DFT results

We ran r²SCAN on Sc2Cu3Zn (P63/mmc) and found that its volume of the conventional unit cell (Z = 2) is 181.6 Å³. When Ba₃HfO₄(O₂) (P2/m) is calculated with r²SCAN, the volume of the conventional unit cell is 173.8 Å³, the number of atoms in the cell is 10 and the volume per atom is 17.38 Å³. We ran GGA-PBEsol on Fe₆InPb₅ (Imm2) and found that its volume of the conventional unit cell (24 atoms) is 449.3 Å³ and its volume per atom is 18.72 Å³. We ran rev-vdW-DF2 on HfZr₃Se₈ (R3̄m) and found that its volume of the conventional unit cell (hexagonal axes) is 932.7 Å³ and its number of formula units Z is 3. We ran r²SCAN+U on CaCu5O6 (P42/mmc) and found that its volume of the conventional unit cell (48 atoms) is 525.6 Å³ and its volume per atom is 10.95 Å³. When LiYSe₂ (P6₃mc) is calculated with GGA-PBE, the volume of the conventional unit cell is 187.0 Å³ and the number of atoms in the cell is 8. We ran GGA-PBEsol on La₂MoO₂ (I4/mmm) and found that its volume of the conventional unit cell (10 atoms) is 212.6 Å³ and its volume per atom is 21.26 Å³. We ran rev-vdW-DF2 on CdSnO2 (P4/nmm) and found that its volume of the conventional unit cell is 131.6 Å³, its number of formula units Z is 2 and its volume per atom is 16.45 Å³. When Sc₄CSeS₂ (Fmmm) is calculated with r²SCAN, the volume of the conventional unit cell (Z = 4) is 552.6 Å³. We ran r²SCAN on CsNaZnO₂ (C2/c) and found that its volume of the conventional unit cell is 330.6 Å³, its number of formula units Z is 4 and its volume per atom is 16.53 Å³. When GaAlAsP (Pmm2) is calculated with PET-OMat-S+D3(BJ) (machine-learned potential), the volume of the conventional unit cell is 85.91 Å³, the number of formula units Z is 1 and the volume per atom is 21.48 Å³. When Zr5Sn3O16 (P1) is calculated with rigid-ion Morse (force field) (remark: doubtful: the cell isn't fully relaxed), the volume of the conventional unit cell (Z = 1) is 269.8 Å³. When NiCuAl (P3m1) is calculated with GGA-PBEsol, the volume of the conventional unit cell is 36.33 Å³ and the number of atoms in the cell is 3. When CsRbHfCl₆ (F4̄3m) is calculated with GGA-PBEsol, the volume of the conventional unit cell is 1072 Å³, the number of atoms in the cell is 36 and the volume per atom is 29.77 Å³. We ran GGA-PBEsol on Ba4InGa3Bi4 (P3m1) and found that its volume of the conventional unit cell (12 atoms) is 401.2 Å³ and its volume per atom is 33.44 Å³. We ran r²SCAN on Rb4STe (R-3m) and found that its volume of the conventional unit cell (hexagonal axes) is 818.1 Å³, its number of formula units Z is 3 and its volume per atom is 45.45 Å³. We ran DFT-LDA on Ga3PAsSb (P3m1) and found that its volume of the conventional unit cell is 138.5 Å³ and its number of formula units Z is 1. When BaSrZrTiO6 (P4mm) is calculated with SevenNet-0 (machine-learned potential), the volume of the conventional unit cell (10 atoms) is 139.7 Å³ and the volume per atom is 13.97 Å³. We ran GGA-PBE on Li₃Cr₅Te₈ (P3̄m1) and found that its volume of the conventional unit cell (Z = 1) is 370.9 Å³. When Be₃V₂O₈ (C2) is calculated with HSEsol, the volume of the conventional unit cell is 247.3 Å³, the number of formula units Z is 2 and the volume per atom is 9.510 Å³. We ran SevenNet-l3i5 (machine-learned potential) on SrRuO₃ (P6₃/mmc) and found that its volume of the conventional unit cell is 386.0 Å³ and its number of formula units Z is 6. We ran r²SCAN+rVV10 on SrTi₈S₁₆ (P3̄m1) and found that its volume of the conventional unit cell (Z = 1) is 523.5 Å³. When Ge3Si (C2/m) is calculated with r²SCAN+rVV10, the volume of the conventional unit cell is 351.6 Å³ and the number of formula units Z is 4. When K2CeS3 (Cmmm) is calculated with r²SCAN, the volume of the conventional unit cell is 359.4 Å³ and the number of atoms in the cell is 12. We ran GGA-PBEsol on Ba₂Ag (Amm2) and found that its volume of the conventional unit cell (6 atoms) is 265.6 Å³ and its volume per atom is 44.27 Å³. We ran r²SCAN on CoNi₃V₂Si₆ (Fmm2) and found that its volume of the conventional unit cell (48 atoms) is 628.8 Å³. When InTeCl (P2₁3) is calculated with r²SCAN+rVV10, the volume of the conventional unit cell (12 atoms) is 388.0 Å³. We ran r²SCAN on zinc-blende CdS (F4̄3m) and found that its volume of the conventional unit cell (8 atoms) is 203.6 Å³. We ran r²SCAN+SOC on LaY₂NC₂ (P3̄m1) and found that its volume of the conventional unit cell (6 atoms) is 102.5 Å³. We ran r²SCAN+U on LiMnP₂O₇ (P2₁) and found that its volume of the conventional unit cell (Z = 2) is 258.5 Å³. When CsK₃O (P3̄m1) is calculated with r²SCAN, the volume of the conventional unit cell (Z = 2) is 482.3 Å³. When InAl₂NAs₂ (P3m1) is calculated with PET-MAD-S 1.6 (machine-learned potential), the volume of the conventional unit cell (Z = 1) is 120.8 Å³ and the volume per atom is 20.13 Å³.